DFT results

At the DFT-r2SCAN level, the 119Sn Mössbauer spectrum of BaPtSn2Ge in No. 107 shows an isomer shift against CaSnO3 or SnO2 (Sn) of 2.18 mm/s, a quadrupole splitting (Sn) of -1.62 mm/s, a field gradient Vzz (Sn) of 19.4 ×10²¹ V/m² and a field gradient's asymmetry (Sn) of 0.23. According to DFT-r2SCAN, the 119Sn Mössbauer spectrum of BaMg2Sn2O7 in No. 139 has an isomer shift against CaSnO3 or SnO2 (Sn) of 0.06 mm/s, a quadrupole splitting (Sn) of 0.35 mm/s, a field gradient Vzz (Sn) of -4.17 ×10²¹ V/m² and a field gradient's asymmetry (Sn) of 0.00. According to DFT-r2SCAN, the 119Sn Mössbauer spectrum of Ba4BiSn3O12 in No. 229 has an isomer shift against CaSnO3 or SnO2 (Sn) of 0.27 mm/s, a quadrupole splitting (Sn) of 0.39 mm/s, a field gradient Vzz (Sn) of -4.71 ×10²¹ V/m² and a field gradient's asymmetry (Sn) of 0.00. According to DFT-r2SCAN, the 119Sn Mössbauer spectrum of SrSnVF6 in No. 163 has an isomer shift against CaSnO3 or SnO2 (Sn) of 4.53 mm/s, a quadrupole splitting (Sn) of -0.21 mm/s, a field gradient Vzz (Sn) of 2.51 ×10²¹ V/m² and a field gradient's asymmetry (Sn) of 0.00. According to DFT-r2SCAN, the 119Sn Mössbauer spectrum of Sc6SnSe4 in No. 63 has an isomer shift against CaSnO3 or SnO2 (Sn) of 1.75 mm/s, a quadrupole splitting (Sn) of 0.33 mm/s, a field gradient Vzz (Sn) of -3.80 ×10²¹ V/m² and a field gradient's asymmetry (Sn) of 0.52. At the DFT-r2SCAN level, the 119Sn Mössbauer spectrum of AuAlSn in No. 12 shows an isomer shift against CaSnO3 or SnO2 (Sn) of 2.57 mm/s, a quadrupole splitting (Sn) of 0.13 mm/s, a field gradient Vzz (Sn) of -1.53 ×10²¹ V/m² and a field gradient's asymmetry (Sn) of 0.22. According to DFT-r2SCAN, the 119Sn Mössbauer spectrum of Mg4Au5Sn in P4/mmm has an isomer shift against CaSnO3 or SnO2 (Sn) of 2.73 mm/s, a quadrupole splitting (Sn) of 0.18 mm/s, a field gradient Vzz (Sn) of -2.18 ×10²¹ V/m² and a field gradient's asymmetry (Sn) of 0.00. According to r2SCAN+rVV10, the 119Sn Mössbauer spectrum of In3Sn3Se8 in No. 166 has an isomer shift against CaSnO3 or SnO2 (Sn) of 3.46 mm/s, a quadrupole splitting (Sn) of -0.20 mm/s, a field gradient Vzz (Sn) of 2.30 ×10²¹ V/m² and a field gradient's asymmetry (Sn) of 0.57. According to DFT-r2SCAN, the 119Sn Mössbauer spectrum of Mg3In4Sn2 in No. 15 has an isomer shift against CaSnO3 or SnO2 (Sn) of 2.57 mm/s, a quadrupole splitting (Sn) of 0.41 mm/s, a field gradient Vzz (Sn) of -4.45 ×10²¹ V/m² and a field gradient's asymmetry (Sn) of 0.88. At the r2SCAN+rVV10 level, the 119Sn Mössbauer spectrum of SnGe2Se3 in No. 11 shows an isomer shift against CaSnO3 or SnO2 (Sn) of 3.33 mm/s, a quadrupole splitting (Sn) of 0.99 mm/s, a field gradient Vzz (Sn) of -11.2 ×10²¹ V/m² and a field gradient's asymmetry (Sn) of 0.62. According to DFT-r2SCAN, the 119Sn Mössbauer spectrum of Sr2SnS5 in P21212 has an isomer shift against CaSnO3 or SnO2 (Sn) of 1.32 mm/s, a quadrupole splitting (Sn) of 1.33 mm/s, a field gradient Vzz (Sn) of -15.7 ×10²¹ V/m² and a field gradient's asymmetry (Sn) of 0.35. At the DFT-r2SCAN level, the 119Sn Mössbauer spectrum of Ca2Rh2Ga3Sn in No. 8 shows an isomer shift against CaSnO3 or SnO2 (Sn) of 1.81 mm/s, a quadrupole splitting (Sn) of -1.05 mm/s, a field gradient Vzz (Sn) of 12.6 ×10²¹ V/m² and a field gradient's asymmetry (Sn) of 0.00.